Simulation summary

[VASP (HSE06 on PBE+U geometries)] strontium–arsenic complex in 25 nm thick Ga₂₀In₁₆N₃₆: trap energy measured from the top of the valence band = 1.140 eV, log10 of the Shockley–Read–Hall lifetime = -8.35 s, log₁₀ η_IQE (J = 10 A/cm²) = -0.411 %
[VASP (PBE+U)] Li-O defect in AlN: trap energy measured from the top of the valence band = 1.341 eV, log10 of the hole-capture rate coefficient = -6.40 cm³/s, photoluminescence (PL) transition energy = 3.55 eV
[VASP (PBE+U)] Ca impurity in 1000-nm-thick Ga₁₉In₁₇N₃₆ with a doping concentration of 3 × 10¹⁶ cm⁻³: trap energy measured from the top of the valence band = 0.4879 eV, voltage under open-circuit conditions = 1.34 V, ηPV = 22.2 %
[HSE06 with charge correction, and PBE+U band edges corrected to HSE06] As impurity in Al₁₂Ga₂₄N₃₆: trap energy measured from the top of the valence band = 0.7891 eV
[HSE06 with charge correction, and PBE+U band edges corrected to HSE06] C-Si defect in Al₁₂Ga₂₄N₃₆: trap energy measured from the top of the valence band = 0.6132 eV
[VASP (HSE06 on PBE+U geometries)] Ca-O defect in Al₁₆Ga₁₆In₄N₃₆: trap energy measured from the top of the valence band = 0.4360 eV, Eb (hole capture) = 2.24e-05 eV, log10 of the hole-capture rate coefficient = -7.60 cm³/s, photoluminescence (PL) transition energy = 2.70 eV
[VASP (PBE+U)] Ba impurity in Al₁₆Ga₁₇In₃N₃₆: trap energy measured from the top of the valence band = 1.374 eV, log10 of the hole-capture rate coefficient = -10.9 cm³/s, DLTS peak temp. = 703 K, Cn,rad = 0.0573 10⁻¹³ cm³/s
[VASP (PBE+U)] Ba in a 10 nm thick Ga₁₈In₁₈N₃₆ layer: trap energy measured from the top of the valence band = 1.042 eV, log10 of the Shockley–Read–Hall lifetime = -9.99 s, log₁₀ η_IQE (J = 10 A/cm²) = -2.29 %
[VASP (PBE+U)] Be-P defect in Al₈Ga₂₈N₃₆: trap energy measured from the top of the valence band = 0.8698 eV, DLTS peak temp. = 383 K, photoluminescence (PL) transition energy = 2.48 eV, Cn,rad = 0.953 10⁻¹³ cm³/s
[VASP (HSE06 on PBE+U geometries)] As in AlN: trap energy measured from the top of the valence band = 1.236 eV, log10 of the hole-capture rate coefficient = -10.6 cm³/s, Cn,rad = 3.27 10⁻¹³ cm³/s
[VASP (PBE)] Hg impurity in Al₁₉Ga₁₁In₆N₃₆: trap energy measured from the top of the valence band = 0.5802 eV, Eb (hole capture) = 0.359 eV, DLTS peak temp. = 341 K, photoluminescence (PL) transition energy = 2.75 eV